Calculations on alpha-sodium cobalt oxide with PBEsol yield an incompressibility of 153 GPa.

Calculations on Nd3MgRu2 (P4/mmm) with PBE yield an incompressibility of 56 GPa.

Calculations on stannite CZGeS with PBEsol yield an incompressibility of 86 GPa.

Calculations on BGaAs2 (P-4m2) with PET-OMAD-S (machine-learned potential) yield an incompressibility of 92 GPa.

Calculations on Pd3In (P63/mmc) with PBE yield an incompressibility of 144 GPa.

Calculations on indium sesquitelluride (Imm2) with r2SCAN yield an incompressibility of 20 GPa.

Calculations on ordered CuI0.25Br0.75 (P-43m) with PET-OMAD-S (machine-learned potential) yield an incompressibility of 52 GPa.

With PBEsol, we obtain for zinc blende Si0.5Ge0.5 (-0.5% (001) biaxial strain) an incompressibility of 83 GPa.